r2SCAN+rVV10 with HSE06 band edges run on ZnTe [No. 216], Al_Zn defect finished: E(+1/−1) - E_VBM = 2.20 eV, E_CBM - E(+1/−1) = 0.12 eV
r2SCAN meta-GGA run on Sc2AlGe2 [Immm] finished: stiffness coefficient c44 = 41.8 GPa, stiffness coefficient c55 = 81.9 GPa, stiffness coefficient c66 = 54.9 GPa
DFT-LDA run on CoRu4, film with its surfaces parallel to the (0001) planes, thickness ≈ 11 Å, indexed as {111} in the underlying cubic cell, Ir substituted for the outermost Ru (remark: doubtful) finished: vacuum work function = 5.6 eV
r2SCAN+U run on CrIn2F6 [No. 2] finished: Pugh ratio (K/G) = 2.11, v_l = 3.97 km s⁻¹, shear wave velocity = 2.14 km s⁻¹, Debye sound velocity v_D = 2.39 km s⁻¹, Debye temperature = 295 K, minimum lattice thermal conductivity = 0.79 W/m·K
r2SCAN meta-GGA run on Ge35Te52S13 glass (remark: a learned potential made the glass) finished: DC dielectric constant = 20.797
r2SCAN meta-GGA run on Y3Mg3PdSi2 [P-62m] finished: Y 4d electron count per atom (filled states) = 2.2, occupied Y 4d band center relative to the Fermi level = -1.96 eV, Pd 4d electron count per atom (filled states) = 9.5, occupied Pd 4d band center relative to the Fermi level = -3.21 eV, Si 3p electron count per atom (filled states) = 3.6, occupied Si 3p band center relative to the Fermi level = -2.23 eV
r2SCAN+rVV10 run on PdBaAs [No. 187], (10-10) slab, outermost layer Pd, subsurface As finished: vacuum work function = 4.7 eV
r2SCAN+rVV10 run on LaInO3(100) covered by Ag(111) (remark: this method failed a lab check: a work of adhesion's change between two substrates) finished: work of separation = 1.00 J/m2, adhesion energy W_ad (capped at twice the metal's surface energy) = 1.00 J/m2, equilibrium wetting angle θ_eq = 101 deg